Within PET-OMat-S (machine-learned potential), MnCo8Ni (P3m1) is found to have a unit-cell volume of 107.5 Å³ and a number of atoms in the cell of 10. Mg3MoP4 (Pmn21) was studied in HISS+SOC, where its cell volume V equals 375.4 Å³ and its number of formula units Z equals 2.